Task: estimate the r²SCAN result for a neutral vacant O site (site 1 of 3) in Mg3ZnO4 [Imm2, no. 44] (32-atom cell, from the pure elements).
Answer: formation enthalpy 5.44 eV

Q: What does r2SCAN+SOC give for a neutral Mo-on-Hf antisite (8-fold site) in Hf5Mo5Ge6 [P321, no. 150] (32-atom cell, from the pure elements)?
A: The formation enthalpy is 1.05 eV.

Task: estimate the r2SCAN+U result for a neutral vacant O site in FeAl7(BAs4O16)(AsO4)5 [C2, no. 5] (O-rich).
Answer: formation enthalpy 2.58 eV

Task: estimate the HSE06 result for a neutral vacant O site in CaCu6O8 [Fm-3m, no. 225] (30-atom cell, from the pure elements) (remark: doubtful: it includes the strain energy of another functional's geometry).
Answer: formation enthalpy 1.25 eV

Task: estimate the MACE-MPA-0 (machine-learned potential) result for a neutral vacant Hf site (site 2 of 2) in Hf4VC5 [R-3m, no. 166] (30-atom cell, from the pure elements).
Answer: formation enthalpy 7.16 eV

Task: estimate the r2SCAN+rVV10 result for a neutral vacant Co site (12-fold site) in Zr4Co7Ge3Si3 [R3m, no. 160] (34-atom cell, from the pure elements) (remark: doubtful: it includes the strain energy of another functional's geometry).
Answer: formation enthalpy 1.88 eV

Q: What does r²SCAN give for a neutral vacant Cr site in CrAsSe [Pca21, no. 29] (24-atom cell, from the pure elements)?
A: The formation enthalpy is 3.45 eV.

Q: What does r2SCAN+rVV10 give for a neutral S vacancy in Ca2Be2As2S [R-3m] (S-rich)?
A: The formation enthalpy is 5.35 eV.